First-principles data

Sr$_2$B$_5$O$_9$(OH)·H$_2$O in P1 | DFT-r2SCAN | powder d: 0.85 pm/V | largest d with pump and harmonic polarised alike: 1.20 pm/V | Miller ratio: 0.194 pm/V
rhombohedral IrF$_3$(11$\bar{2}$0)/tetragonal MgF$_2$(101) | r²SCAN+rVV10 | shortest distance across: 1.95 Å | interface dipole: 1.58 eV
NbV$_3$O$_{10}$ in P$\bar{4}$m2 | r²SCAN+rVV10 | density: 3.76 g/cm³ | energy above competing phases: 91 meV/atom | cohesive energy: 6.08 eV/atom
V3Al in Pm-3n, +1% biaxial strain in the (001) plane | BEEF-vdW | volume: 13.9 Å³/atom
BaMo$_4$O$_8$(PO$_4$)$_2$ in I$\bar{4}$2m, V$_\text{Mo}$ center, in the growth limit that most favours this defect | r²SCAN with HSE06 band edges | formation energy with Fermi level in mid gap: 4.55 eV
TiNb$_2$Ge$_6$ in C222 | DFT-r2SCAN | resistivity times mean free path along worst axis: 25.3 ×10⁻¹⁶ Ω m²
Nb$_3$Cr$_2$In in Pm | DFT-r2SCAN | density: 8.01 g/cm³ | energy above competing phases: 167 meV/atom | cohesive energy: 4.67 eV/atom | states at Fermi level: 0.56 per eV per atom
Mg$_{0.25}$Zn$_{0.75}$O/ZnO on a (0001) GaN substrate | HSE06 + SOC (remark: this method failed a lab check: barrier for holes) | hole barrier from the first layer into the second: -0.225 eV
PdGeTe in Pmn2$_1$ | HISS+SOC | volume: 21.3 Å³/atom
Ca$_2$PdAl$_7$ in P$\bar{4}$m2 | DFT-r2SCAN | permittivity at 633 nm (ε1): -0.36 | permittivity at 633 nm (ε2): 28
LaTa3O9 in Pnma, interstitial O, in the growth that favours it most | r²SCAN with HSE06 band edges | formation energy with Fermi level in mid gap: 1.06 eV
Al$_3$AsSb$_2$ in P3m1, at 2 GPa | DFT-HSE06 | computed band gap: 1.20 eV
CaHoGaO$_4$ in Pnma | DFT-HSE06 (remark: 4f levels left out) | computed band gap: 5.31 eV
zinc-blende BeSe in F$\bar{4}$3m | HSE06+D3 | net magnetic moment: 0.00 μB/atom
MgAlO(BO$_3$) in Pmc2$_1$ | DFT-r2SCAN | formation energy: -2.99 eV/atom
amorphous InAsS (atomic ratio In:As:S = 15:27:58) | r²SCAN+rVV10 (remark: a learned potential made the glass) | electronic dielectric constant: 6.80 | static dielectric constant: 14.2
amorphous Sn57In20Si14Zn9 oxide | r²SCAN+rVV10 (remark: a learned potential made the glass) | electronic dielectric constant: 3.96 | static dielectric constant: 14.1
BaCuSnP in P4/nmm | r²SCAN+rVV10 | states at the Fermi level per eV per atom of its element (Ba 5d): 0.41 | states at the Fermi level per eV per atom of its element (Cu 3d): 0.31 | states at the Fermi level per eV per atom of its element (Sn 5s): 0.035 | states at the Fermi level per eV per atom of its element (Sn 5p): 0.67 | states at the Fermi level per eV per atom of its element (P 3p): 0.76
Ti$_3$B$_2$O in C2/m | DFT-r2SCAN | density of states within about 0.4 eV of the Fermi level: 0.256 states/eV per atom
Nb$_2$RuIr$_3$ in Cmmm | DFT-r2SCAN (remark: metallic, and in good metals electrons carry most of the heat) | bulk over shear modulus: 2.02 | longitudinal sound speed: 5.64 km/s | transverse sound speed: 3.08 km/s | mean sound speed: 3.44 km/s | Debye temperature: 414 K | minimum lattice thermal conductivity: 1.1 W/(m K)
TiV$_7$O$_{12}$ in P1 | r²SCAN+U | elastic constant (C44): 85.1 GPa | elastic constant (C55): 84.6 GPa | elastic constant (C66): 106 GPa | elastic constant (C14): -4.6 GPa | elastic constant (C15): -2.8 GPa | elastic constant (C16): 1.3 GPa
Al$_2$V$_4$O$_9$ in C2/c | r²SCAN+U | mean electron effective mass: 7.10 m_e
C$_7$H$_8$S in P2$_1$, at 6 GPa | DD-r²SCANH | computed smallest direct gap: 5.587 eV
BaPd$_3$Au$_9$ in C2/m | DFT-r2SCAN | field gradient Vzz (Ba): 1.40 ×10²¹ V/m² | field gradient's asymmetry (Ba): 0.72 | quadrupole coupling size (Ba): 8.01 MHz | highest NQR line (Ba): 4.33 MHz